According to r2SCAN, Zn₂Cu₆Pd (Immm, orthorhombic) has a unit cell volume of 221.6 Å³ and a number of formula units Z of 2.
At the PET-OMat-S (machine-learned potential) level, Mo₃W₂Nb₃ (Immm, orthorhombic) shows a unit cell volume (Z = 2) of 267.7 Å³.
At the SevenNet-l3i5 (machine-learned potential) level, Co₆Ir (R-3, rhombohedral) shows a unit cell volume (hexagonal axes) of 236.8 Å³, a number of formula units Z of 3 and a volume per atom of 11.28 Å³.
At the r2SCAN+rVV10 level, NbNaO₃ (phase Q) shows a unit cell volume of 234.4 Å³, a number of atoms in the cell of 20 and a volume per atom of 11.72 Å³.